1. glassy C0.62Si0.38 (ρ = 2.324 g/cm³): r2SCAN+rVV10 (remark: a learned potential made the glass; this method failed its lab check; its conductivities tend to be low) Allen-Feldman thermal conductivity (600 K) 1.24 W/(m K)
2. amorphous In18Te70Se12: r2SCAN+rVV10 (remark: a learned potential made the glass; this method failed its lab check; its conductivities tend to be low) Allen-Feldman thermal conductivity (100 K) 0.133 W/(m K), Allen-Feldman thermal conductivity (150 K) 0.138 W/(m K), Allen-Feldman thermal conductivity (200 K) 0.140 W/(m K), Allen-Feldman thermal conductivity (250 K) 0.141 W/(m K), Allen-Feldman thermal conductivity (400 K) 0.142 W/(m K), Allen-Feldman thermal conductivity (500 K) 0.142 W/(m K)
3. glassy Hf0.74Si0.19Al0.07OxNy (N/(N+O) = 0.48): r2SCAN+rVV10 (remark: a learned potential made the glass; this method failed its lab check; its conductivities tend to be low) Allen-Feldman thermal conductivity (100 K) 0.350 W/(m K), Allen-Feldman thermal conductivity (150 K) 0.480 W/(m K), Allen-Feldman thermal conductivity (200 K) 0.586 W/(m K), Allen-Feldman thermal conductivity (250 K) 0.667 W/(m K), Allen-Feldman thermal conductivity (400 K) 0.808 W/(m K), Allen-Feldman thermal conductivity (500 K) 0.855 W/(m K)
4. glassy Ti0.59Al0.29Ta0.12O1.915: r2SCAN+rVV10 (remark: a learned potential made the glass; this method failed its lab check; its conductivities tend to be low) Allen-Feldman thermal conductivity (100 K) 0.466 W/(m K), Allen-Feldman thermal conductivity (150 K) 0.700 W/(m K), Allen-Feldman thermal conductivity (200 K) 0.876 W/(m K), Allen-Feldman thermal conductivity (250 K) 1.01 W/(m K), Allen-Feldman thermal conductivity (400 K) 1.22 W/(m K), Allen-Feldman thermal conductivity (500 K) 1.29 W/(m K)
5. glassy Ge27S21Se26Te26: r2SCAN+rVV10 (remark: a learned potential made the glass; this method failed its lab check; its conductivities tend to be low) Allen-Feldman thermal conductivity (100 K) 0.117 W/(m K), Allen-Feldman thermal conductivity (150 K) 0.124 W/(m K), Allen-Feldman thermal conductivity (200 K) 0.127 W/(m K), Allen-Feldman thermal conductivity (250 K) 0.128 W/(m K), Allen-Feldman thermal conductivity (400 K) 0.130 W/(m K), Allen-Feldman thermal conductivity (500 K) 0.131 W/(m K)
6. glassy Si0.53Na0.26Zr0.12Ti0.09O1.61: r2SCAN+rVV10 (remark: a learned potential made the glass; this method failed its lab check; its conductivities tend to be low) Allen-Feldman thermal conductivity (600 K) 0.854 W/(m K)
7. glassy As9Ge43Se23Te25: r2SCAN+rVV10 (remark: a learned potential made the glass; this method failed its lab check; its conductivities tend to be low) Allen-Feldman thermal conductivity (100 K) 0.152 W/(m K), Allen-Feldman thermal conductivity (150 K) 0.161 W/(m K), Allen-Feldman thermal conductivity (200 K) 0.165 W/(m K), Allen-Feldman thermal conductivity (250 K) 0.167 W/(m K), Allen-Feldman thermal conductivity (400 K) 0.169 W/(m K), Allen-Feldman thermal conductivity (500 K) 0.169 W/(m K)
8. amorphous Hf60Sr33Ti7 oxide: r2SCAN+rVV10 (remark: a learned potential made the glass; this method failed its lab check; its conductivities tend to be low) Allen-Feldman thermal conductivity (600 K) 0.800 W/(m K)
9. glassy Al0.39Hf0.25Sr0.21Y0.15O1.52: r2SCAN+rVV10 (remark: a learned potential made the glass; this method failed its lab check; its conductivities tend to be low) Allen-Feldman thermal conductivity (600 K) 0.900 W/(m K)
10. glassy Ti0.62Ta0.23Sc0.1Zr0.05O2.065: r2SCAN+rVV10 (remark: a learned potential made the glass; this method failed its lab check; its conductivities tend to be low) Allen-Feldman thermal conductivity (100 K) 0.433 W/(m K), Allen-Feldman thermal conductivity (150 K) 0.635 W/(m K), Allen-Feldman thermal conductivity (200 K) 0.785 W/(m K), Allen-Feldman thermal conductivity (250 K) 0.894 W/(m K), Allen-Feldman thermal conductivity (400 K) 1.07 W/(m K), Allen-Feldman thermal conductivity (500 K) 1.13 W/(m K)
11. glassy Zr0.58Hf0.42O2: r2SCAN+rVV10 (remark: a learned potential made the glass; this method failed its lab check; its conductivities tend to be low) Allen-Feldman thermal conductivity (100 K) 0.448 W/(m K), Allen-Feldman thermal conductivity (150 K) 0.635 W/(m K), Allen-Feldman thermal conductivity (200 K) 0.773 W/(m K), Allen-Feldman thermal conductivity (250 K) 0.871 W/(m K), Allen-Feldman thermal conductivity (400 K) 1.02 W/(m K), Allen-Feldman thermal conductivity (500 K) 1.07 W/(m K)
12. amorphous Ga76Zn24 oxide: r2SCAN+rVV10 (remark: a learned potential made the glass; this method failed its lab check; its conductivities tend to be low) Allen-Feldman thermal conductivity (600 K) 0.930 W/(m K)